tetragonal Mg₃Pt₁₂Bi [No. 123]; r2SCAN; real permittivity ε′ at 633 nm -5.3; imaginary part of the dielectric function at 633 nm 32
tetragonal MgRh₂CuB [No. 123]; r2SCAN; real permittivity ε′ at 633 nm -0.49; imaginary part of the dielectric function at 633 nm 16
tetragonal Mg₆RhPd [No. 139]; r2SCAN; real permittivity ε′ at 633 nm -8.7; imaginary part of the dielectric function at 633 nm 14
Ca4RhAg [P4/mmm]; r2SCAN; real permittivity ε′ at 633 nm -11; imaginary part of the dielectric function at 633 nm 12
cubic MgNiIrSn [No. 216]; r2SCAN; real permittivity ε′ at 633 nm -0.60; imaginary part of the dielectric function at 633 nm 13
tetragonal Zr₄Ru₅Al [No. 123]; r2SCAN; real permittivity ε′ at 633 nm 9.3; imaginary part of the dielectric function at 633 nm 20
cubic Co₂Pt₂O₇ [No. 227]; r2SCAN+U; real permittivity ε′ at 633 nm 2.3; imaginary part of the dielectric function at 633 nm 2.7
trigonal Ti₄CAs₂P [No. 164]; r2SCAN; real permittivity ε′ at 633 nm 0.49; imaginary part of the dielectric function at 633 nm 19